Task: estimate the HSE03+SOC result for monoclinic Au2BaP2 (P21/m).
Answer: cell volume (10 atoms) 210.1 Å³

Task: estimate the vdW-DF3-opt2 result for monoclinic Al6BeO10 (P21/c).
Answer: unit cell volume (136 atoms) 1195 Å³

Q: What does MACE-MPA-0 (a learned potential that was trained on PBE), at its own relaxed structure and not DFT's give for rock-salt EuS (Fm-3m)?
A: The unit cell volume (8 atoms) is 201.0 Å³ and the volume per atom is 25.12 Å³.

Task: estimate the DFT-PBE result for Cu3Au-type Pt3Mn.
Answer: unit cell volume (Z = 1) 60.48 Å³

Q: What does DFT-PBEsol give for chalcopyrite SnMgAs2?
A: The unit cell volume (Z = 4) is 441.1 Å³ and the volume per atom is 27.57 Å³.

Task: estimate the r²SCAN+rVV10 result for urea phase I (CH4ON2).
Answer: volume of the unit cell 139.0 Å³ and number of atoms in the cell 16

Q: What does DFT-PBEsol give for orthorhombic VGeO4 (Cmmm)?
A: The volume of the unit cell (Z = 2) is 114.7 Å³ and the volume per atom is 9.560 Å³.

Q: What does PET-MAD-S 1.6 (machine-learned potential) give for orthorhombic SnZrS4 (Imma)?
A: The unit-cell volume (24 atoms) is 575.1 Å³.

Task: estimate the DFT-PBEsol result for zincblende ZnS (F-43m).
Answer: unit cell volume (Z = 4) 153.8 Å³

Q: What does SevenNet-l3i5 (machine-learned potential) give for monoclinic ordered Ge0.5Sn0.5S0.5Te0.5 (C2/m)?
A: The cell volume (16 atoms) is 416.7 Å³.

Task: estimate the DFT-r2SCAN result for orthorhombic PbPt2Sc (Cmcm).
Answer: unit cell volume (16 atoms) 314.1 Å³ and volume per atom 19.63 Å³

Task: estimate the DFT-r2SCAN result for monoclinic ordered Cd0.375Hg0.125Mg0.5S0.25Se0.75 (Cm).
Answer: volume of the conventional unit cell 855.6 Å³ and number of atoms in the cell 32

Task: estimate the r²SCAN+rVV10 result for monoclinic K6Br2Cl3F (C2/m).
Answer: volume of the conventional unit cell 719.5 Å³ and number of formula units Z 2

Q: What does DFT-HSE06 give for Na2CaSnCl6 (R3)?
A: The volume of the conventional unit cell (hexagonal axes, 30 atoms) is 829.5 Å³.

Task: estimate the GAM result for trigonal Al2NP (P3m1).
Answer: conventional cell volume 60.44 Å³ and number of atoms in the cell 4

Task: estimate the DFT-r2SCAN result for monoclinic Nb8Hf (C2/m).
Answer: cell volume 332.1 Å³, number of atoms in the cell 18 and volume per atom 18.45 Å³

Task: estimate the r²SCAN+rVV10 result for monoclinic SiPO5H (P21/c).
Answer: unit cell volume 278.7 Å³, number of formula units Z 4 and volume per atom 8.710 Å³

Q: What does DFT-HSE06 give for orthorhombic NbZr2O2N3 (Cmcm)?
A: The unit cell volume is 439.4 Å³ and the number of formula units Z is 4.

Q: What does rev-vdW-DF2 give for TaWTe4 (P-6m2)?
A: The unit-cell volume (6 atoms) is 157.1 Å³.

Q: What does DFT-r2SCAN give for monoclinic Al2Ga2NSb3 (Cm)?
A: The unit cell volume is 374.7 Å³ and the number of atoms in the cell is 16.

Task: estimate the DFT-PBEsol result for tetragonal AuLaSb2 (P4/nmm).
Answer: unit cell volume (8 atoms) 202.2 Å³

Q: What does DFT-HSE06 give for monoclinic Cd3HgSb3As2P3 (P21)?
A: The unit cell volume is 696.7 Å³ and the number of formula units Z is 2.

Task: estimate the DFT (LDA) result for trigonal ZnMgSe2 (P3m1).
Answer: unit cell volume 93.47 Å³ and number of formula units Z 1

Task: estimate the DFT-r2SCAN result for Ti2BAs (Cmcm).
Answer: conventional cell volume (16 atoms) 229.2 Å³

Task: estimate the DFT-r2SCAN result for Cs4Si5 (I4).
Answer: volume of the unit cell (18 atoms) 718.6 Å³

Task: estimate the DFT-r2SCAN result for Ba2La3Si3O12F (P63/m).
Answer: cell volume V 632.5 Å³ and number of formula units Z 2

Task: estimate the r²SCAN+D3(BJ) result for Pd3Se4 (C2/m).
Answer: volume of the unit cell (14 atoms) 270.0 Å³

Task: estimate the mBEEF result for tetragonal BaTeSe2 (P4mm).
Answer: conventional cell volume (Z = 1) 130.0 Å³

Task: estimate the PET-OMat-S+D3(BJ) (machine-learned potential) result for rhombohedral In3ScSe6 (R3m).
Answer: unit cell volume (hexagonal axes) 743.6 Å³ and number of formula units Z 3

Task: estimate the DFT-PBEsol result for monoclinic BiInSe2 (Pm).
Answer: unit cell volume 212.8 Å³ and number of atoms in the cell 8

Q: What does DFT-HSE06 give for monoclinic Sn2InCu8 (C2/m)?
A: The volume of the unit cell (Z = 2) is 326.8 Å³.

Q: What does DFT-r2SCAN give for BiSbGeO5 (Cm)?
A: The conventional cell volume (32 atoms) is 465.1 Å³ and the volume per atom is 14.53 Å³.